HSE06 predicts that ZnSiN2 (space group I-42d) (+2% biaxial strain in the (110) plane) has a strain along the (110) plane normal of -1.134 %.